Simulation summary

Task: estimate the DFT (r2SCAN) result for polydymite (Ni3S4) (at 4 GPa).
Answer: density of states within about 0.4 eV of the Fermi energy 0.570 states/eV per atom

Task: estimate the WC result for zinc-blende CdSe [F-43m] (+2% uniaxial strain along [110]).
Answer: energy relative to the unstrained structure 1.491 meV atom⁻¹ and uniaxial stress (tension positive) 0.863 GPa

Task: estimate the DFT (PBEsol) result for Pb4CdS3Se2 [I4mm] (+2.25% biaxial strain in the (110) plane).
Answer: wavenumber of the lowest-lying optical phonon at the Brillouin zone centre (negative if imaginary) -49.15 cm-1

Task: estimate the MACE-MPA-0 (machine-learned potential) result for GaInS2 [R-3m].
Answer: E_f -0.42 eV atom⁻¹

Task: estimate the DFT (r2SCAN) result for CdP2 [I4122] (at 600 K).
Answer: frequency ω at which the normalized cumulative κ_L reaches 50% 36 cm-1 and frequency ω at which the normalized cumulative κ_L reaches 90% 113 cm-1

Q: What does r2SCAN with HSE06 band edges give for the Fe_Ga defect in ordered Ga0.25Al0.75N [Pm]?
A: The number of unpaired electrons in the +2 charge state is 3, the number of unpaired electrons in the +1 charge state is 4, the number of unpaired electrons in the 0 charge state is 5 and the number of unpaired electrons in the -1 charge state is 4.

Task: estimate the DFT (r2SCAN) result for Ca3PdN [Pm-3m].
Answer: imaginary part of the interband dielectric function at 0.5 eV 6.5, imaginary part of the interband dielectric function at 0.75 eV 3.3, imaginary part of the interband dielectric function at 1 eV 2.0, imaginary part of the interband dielectric function at 1.25 eV 1.5, imaginary part of the interband dielectric function at 1.5 eV 2.1 and imaginary part of the interband dielectric function at 2 eV 11

Q: What does r2SCAN+rVV10 give for PtSeO5 [P3]?
A: The D_calc is 6.34 g/cm³, the formation energy ΔE_cp relative to the most competing phases is 75 meV atom⁻¹ and the cohesive energy of the solid is 3.86 eV atom⁻¹.

Q: What does DFT (PBEsol) give for a (010) slab of TiCoSi [P21/m] (7.3 Å film)?
A: The E_vac − E_F is 4.55 eV.

Task: estimate the r2SCAN+rVV10 result for an In (101)/TaB (101) stack.
Answer: ideal work of separation 2.34 J/m2, work of adhesion W_ad (at most 2γ_metal) 1.03 J/m2, angle of contact 0 degrees and interfacial separation 2.08 Å

Q: What does DFT (r2SCAN) give for the (0001) surface of Bi6SnO12 [R-3]?
A: The E_vac − E_F is 5.72 eV.

Q: What does r2SCAN+rVV10, against HSE06's band edges give for the F_i defect in TlI-type SnS?
A: The donor depth below E_c is 0.17 eV, the acceptor ionization energy ΔE_A from the valence band edge is 0.39 eV and the energy separation between the deepest defect level and the nearest band edge is 0.17 eV.

Task: estimate the r2SCAN+rVV10 result for BaLa4Se5 [C2/m].
Answer: occupied Se 4p band center relative to the Fermi level -4.28 eV

Task: estimate the vdW-DF2 result for Au2AgZn [P4mm].
Answer: E_f -0.06 eV atom⁻¹

Q: What does DFT (r2SCAN) give for Zr4FePd [P4/mcc]?
A: The Pd-site V_zz is -7.48 ×10²¹ V/m², the EFG asymmetry (Pd) is 0.43, the absolute value of the nuclear quadrupole coupling constant of palladium is 119 MHz and the Pd NQR frequency ν_NQR (highest line) is 34.6 MHz.

Task: estimate the DFT (r2SCAN) result for K3GdGe3O8(OH)2 [Pnma].
Answer: E_f -2.08 eV atom⁻¹

Q: What does r2SCAN+U give for Rb5Ce2F12 [C2/m]?
A: The nearest-neighbour bond length d(Ce–F) is 2.26 Å and the nearest-neighbour bond length d(Rb–F) is 2.71 Å.

Q: What does DFT (r2SCAN) give for Th2Ni17-type Y2Ni17?
A: The cell volume per atom is 12.2 A^3/atom.

Task: estimate the DFT (r2SCAN) result for Ti5In2Bi [Fmmm].
Answer: unit-cell parameter a 5.950 Å, b-axis length 5.952 Å, c lattice constant 16.95 Å, D_calc 7.500 g/cm³, mean nearest-neighbor separation 2.966 Å and average distance between Bi and its 12 nearest neighbours 2.967 Å

Q: What does HSE06+SOC give for the interface of InAs with AlAs1−xSbx (x = 0.875), pseudomorphic on GaSb(001)?
A: The E_c(second layer) - E_c(first layer) is 1.377 eV, the E_v(first layer) - E_v(second layer) is -0.131 eV, the calculated energy gap of the first layer is 0.263 eV and the calculated energy gap of the second layer is 1.508 eV.

Task: estimate the r2SCAN+SOC result for holes in C16H16N2O10Zn [P1] (remark: The holes are so heavy that they may hop rather than move in bands, which the calculation assumes).
Answer: Seebeck coefficient at 300 K and a carrier concentration of 1e+18 cm⁻³ 742 μV/K, Seebeck coefficient at 300 K and a carrier concentration of 1e+19 cm⁻³ 543 μV/K, Seebeck coefficient at 300 K and a carrier concentration of 1e+20 cm⁻³ 345 μV/K and Seebeck coefficient at 300 K and a carrier concentration of 1e+21 cm⁻³ 144 μV/K

Task: estimate the DFT (r2SCAN) result for Y2Cu3ZnGa4 [P-4m2].
Answer: lightness (L*) 74, color coordinate a* 1, color parameter b* 0.00 and CIELAB chroma 1

Q: What does DD-RSH-CAM+SOC give for Y2InCu3O6 [C2/m] (at 4 GPa)?
A: The calculated direct band gap is 4.194 eV.

Task: estimate the r2SCAN+rVV10 result for NbTe2 [Fmm2].
Answer: number of 4d electrons per niobium atom in filled states 4.3, occupied Nb 4d band center relative to the Fermi level -2.35 eV, number of 5s electrons per tellurium atom in filled states 1.8, occupied Te 5s band center relative to the Fermi level -11.13 eV, number of 5p electrons per tellurium atom in filled states 4.2 and occupied Te 5p band center relative to the Fermi level -2.76 eV